Calculations on PbCs2Cl4 (I4/mmm, #139) with r2SCAN shifted to the HSE06 gap with spin–orbit coupling yield a n(E ⊥ c) at 589 nm of 2.00 and a RI at 589 nm (along c) of 1.83.
With r2SCAN+U shifted to the HSE06 gap, we obtain for SnCrSbO6 (P-31c, #163) a n(E ⊥ c) at 589 nm of 2.12 and a RI at 589 nm (along c) of 2.01.
Calculations on Na4CuPt3O8 (C2/m) with r2SCAN shifted to the HSE06 gap yield an index of refraction at 28° to the a-axis for a wavelength of 589 nm of 2.07, a refractive index for 589 nm light polarised parallel to the b-axis of 2.44 and a refractive index (589 nm, 55° from c) of 2.56.
With r2SCAN shifted to the HSE06 gap, we obtain for MoNb4Ba7O20 (P3m1, #156) a n(E ⊥ c) at 589 nm of 2.10 and a RI at 589 nm (along c) of 2.05.
With r2SCAN shifted to the HSE06 gap, we obtain for NbVIr2Sn2 (Pm) a refractive index for 589 nm light polarised parallel to the b-axis of 7.22, a n(589 nm, E ⊥ ab) of 7.23 and a real part of the refractive index for E ∥ a at 589 nm of 7.56.
With r2SCAN+U shifted to the HSE06 gap, we obtain for ScMnAgCl6 (P-31c, #163) a n(E ⊥ c) at 589 nm of 1.92 and a RI at 589 nm (along c) of 1.91.
Calculations on SmAsO4 (I41/amd) with r2SCAN shifted to the HSE06 gap yield a n(E ⊥ c) at 589 nm of 1.78 and a RI at 589 nm (along c) of 1.87.
Calculations on ordered CsK0.5Na0.5Se (Ibam, #72) with r2SCAN+rVV10 shifted to the HSE06 gap yield a real part of the refractive index for E ∥ a at 589 nm of 2.04, a refractive index for 589 nm light polarised parallel to the b-axis of 2.07 and a RI at 589 nm (along c) of 2.03.
With r2SCAN+rVV10 shifted to the HSE06 gap, we obtain for La2MgS4 (Pnma) a real part of the refractive index for E ∥ a at 589 nm of 2.32, a refractive index for 589 nm light polarised parallel to the b-axis of 2.35 and a RI at 589 nm (along c) of 2.29.
Calculations on TiO2 (Pnma) with r2SCAN shifted to the HSE06 gap yield a real part of the refractive index for E ∥ a at 589 nm of 2.31, a refractive index for 589 nm light polarised parallel to the b-axis of 2.46 and a RI at 589 nm (along c) of 2.08. Experiment gives TiO2 (rutile, P42/mnm) a refractive index of 2.6158 (single crystal, at 589 nm, in the basal plane, natural crystal, relative to air) and a refractive index of 2.903 (along c, visible light).
Calculations on ZrSc3Li3Se8 (R-3m, #166) with r2SCAN shifted to the HSE06 gap yield a n(E ⊥ c) at 589 nm of 3.32 and a RI at 589 nm (along c) of 2.79.
Calculations on SnCdAg2Te3S (Cm, #8) with r2SCAN+rVV10 shifted to the HSE06 gap yield a real part of the refractive index for E ∥ a at 589 nm of 2.82, a refractive index for 589 nm light polarised parallel to the b-axis of 2.98 and a n(589 nm, E ⊥ ab) of 3.59.